Q: What does r2SCAN+D3(BJ) give for a (10-10) slab of hexagonal Ca3CuIn3Si2 [P-62m, hexagonal] (12.5 Å slab)?
A: The E_vac − EF is 3.13 eV.

Task: estimate the r²SCAN result for the (110) surface of L10 MnPd [P4/mmm].
Answer: E_vac − EF 4.11 eV

Task: estimate the HSE06 result for the (110) surface of Sc4TiIn5 [P4/mmm] (6.6 Å film).
Answer: E_vac − EF 3.89 eV

Q: What does r²SCAN give for a (013) slab of orthorhombic Sc2SbS [Pnma, orthorhombic]?
A: The E_vac − EF is 3.82 eV.

Q: What does r²SCAN give for a (101) slab of orthorhombic ordered Cu2Se2.5S0.5 [Pmmn, orthorhombic]?
A: The E_vac − EF is 5.46 eV.

Q: What does r²SCAN give for a (10-11) slab of rhombohedral ordered Ga0.5Al0.5O [R-3m, rhombohedral] (top layer a half-occupied layer of Ga, then O)?
A: The E_vac − EF is 4.74 eV.

Q: What does r²SCAN give for a (110) slab of tetragonal CoPtNi2 [P4mm, tetragonal] (7.4 Å slab)?
A: The E_vac − EF is 4.98 eV.

Q: What does r²SCAN give for a (001) slab of tetragonal Ta13Nb2 [P42/mnm, tetragonal]?
A: The E_vac − EF is 3.92 eV.

Task: estimate the LDA result for a (0001) surface slab of VSn2 (around 7 Å in thickness).
Answer: E_vac − EF 4.41 eV

Q: What does mBEEF give for the (110) surface of ScPdAg [I4mm] (9.7 Å film)?
A: The E_vac − EF is 3.84 eV.

Q: What does r²SCAN give for the (310) surface of V8N [P42/mnm]?
A: The E_vac − EF is 4.15 eV.

Task: estimate the r²SCAN result for a (110) slab of cubic ordered W0.75Mo0.25 [Fm-3m, cubic].
Answer: E_vac − EF 4.79 eV

Q: What does r²SCAN give for the (111) surface of PtAlSi [F-43m] (ending in Si over Pt)?
A: The E_vac − EF is 5.27 eV.

Task: estimate the r²SCAN result for a (10-10) slab of trigonal BaY2S3 [P-3m1, trigonal] (top layer S (out of YS), then Y (out of YS) and BaS).
Answer: E_vac − EF 3.45 eV

Task: estimate the r²SCAN result for the (20-5) surface of Gd8Sn3O8 [C2/m] (ending in 2 O over O).
Answer: E_vac − EF 3.27 eV

Task: estimate the r²SCAN result for a (21-30) slab of hexagonal Ti5Si3C [P63/mcm, hexagonal].
Answer: E_vac − EF 4.62 eV

Q: What does r²SCAN give for a (101) slab of tetragonal ZrFe4Al8 [I4/mmm, tetragonal] (top layer Al, then Al and Fe2Al2)?
A: The E_vac − EF is 4.22 eV.

Q: What does r²SCAN give for the (11-20) surface of CoAl6Si2 [P-62m] (ending in 2 Al over CoSi2)?
A: The E_vac − EF is 4.31 eV.

Q: What does r²SCAN give for a (100) slab of tetragonal LaNiBN [P4/nmm, tetragonal] (top layer LaNiBN, then LaNiBN)?
A: The E_vac − EF is 2.89 eV.

Q: What does r2SCAN+rVV10 give for a (103) slab of tetragonal ThSn2N [P4/nmm, tetragonal]?
A: The E_vac − EF is 3.48 eV.

Task: estimate the r²SCAN result for a (10-11) slab of rhombohedral Ni2IrPt [R-3m, rhombohedral].
Answer: E_vac − EF 5.11 eV

Task: estimate the r²SCAN result for a (111) slab of cubic Sr2CrReO6 [Fm-3m, cubic] (top layer SrO3, then Re).
Answer: E_vac − EF 2.82 eV

Task: estimate the r²SCAN result for a (114) slab of tetragonal Mn3Cu2As3 [I4/mmm, tetragonal].
Answer: E_vac − EF 4.61 eV

Q: What does PBEsol+SOC give for the (001) surface of PuSb [Fm-3m] (6.2 Å film)?
A: The E_vac − EF is 4.40 eV.

Task: estimate the r²SCAN result for a (041) slab of orthorhombic SrZn4Ge2 [Cmmm, orthorhombic].
Answer: E_vac − EF 3.59 eV

Task: estimate the r²SCAN result for a (100) slab of orthorhombic Co13Ga3 [Amm2, orthorhombic] (top layer Co3Ga, then Co3Ga and 4 Co).
Answer: E_vac − EF 4.45 eV

Q: What does HSE06 give for a (110) slab of tetragonal Nb2RhCo [P4/mmm, tetragonal] (7.9 Å slab)?
A: The E_vac − EF is 4.10 eV.

Task: estimate the r²SCAN result for a (11-20) slab of rhombohedral ZrCo3B2 [R-3m, rhombohedral] (top layer B, then 2 B).
Answer: E_vac − EF 5.34 eV

Task: estimate the r²SCAN result for a (101) slab of tetragonal ErPt2Si2 [I4/mmm, tetragonal] (top layer Pt, then Si).
Answer: E_vac − EF 5.03 eV

Q: What does r²SCAN give for a (101) slab of tetragonal Sc3AgN [I4/mcm, tetragonal] (top layer a half-occupied layer of ScAg, then Sc)?
A: The E_vac − EF is 3.15 eV.

Task: estimate the r²SCAN result for a (001) slab of monoclinic ScAgAu3 [Cm, monoclinic] (top layer Au, then Au and Sc).
Answer: E_vac − EF 4.77 eV

Q: What does r²SCAN give for the (001) surface of VRu2Ir [P1] (ending in 2 Ru over V)?
A: The E_vac − EF is 4.75 eV.